{"formula": "zinc-blende GaAs", "sg": "F-43m", "observed": "thermal conductivity 0.46 W/(cm K) (high resistivity)", "xc": "PET-OMAD-S (machine-learned potential)", "mean lattice thermal conductivity at 300 K [W/(m K)]": 31.78, "mean lattice thermal conductivity at 300 K with a single isotope of each element [W/(m K)]": 32.33}
{"formula": "P2 Sr1 Zn2", "sg": "P-3m1", "xc": "PET-OMat-S (machine-learned potential)", "mean lattice thermal conductivity at 300 K [W/(m K)]": 6.171, "lattice thermal conductivity across the c axis at 300 K [W/(m K)]": 6.692, "lattice thermal conductivity along the c axis at 300 K [W/(m K)]": 5.130, "mean lattice thermal conductivity at 300 K with a single isotope of each element [W/(m K)]": 6.425}
{"formula": "3C-SiC", "case": "+2.4% [110] uniaxial strain", "observed": "unstrained SiC (β (3C), F-43m): thermal conductivity 490 W/(m K) (single crystal, 300 K)", "xc": "PET-MAD-S 1.6 (machine-learned potential)", "mean lattice thermal conductivity at 300 K [W/(m K)]": 428.6, "mean lattice thermal conductivity at 300 K with a single isotope of each element [W/(m K)]": 484.7}
{"formula": "zinc-blende AlAs", "sg": "F-43m", "observed": "thermal conductivity 91 W/(m K) (zincblende, 298 K)", "xc": "GGA-PBEsol", "mean lattice thermal conductivity at 300 K [W/(m K)]": 74.66, "mean lattice thermal conductivity at 300 K with a single isotope of each element [W/(m K)]": 74.66}